Simulation summary

At the r²SCAN level, InCr2Hf [P4/mmm] (remark: not the ground state) shows a conventional cell volume of 68.86 Å³ and a number of atoms in the cell of 4.
According to PET-OMAD-S (machine-learned potential), SnHg3Te3S [Cm] has a unit cell volume of 851.0 Å³, a number of formula units Z of 4 and a volume per atom of 26.59 Å³.
At the r²SCAN level, Nb2NiO6 [Cmmm] (remark: not the ground state) shows a cell volume V of 406.5 Å³, a number of formula units Z of 4 and a volume per atom of 11.29 Å³.
According to r2SCAN+U, TaCrO4 [Cmmm] has a unit cell volume of 130.3 Å³ and a number of atoms in the cell of 12.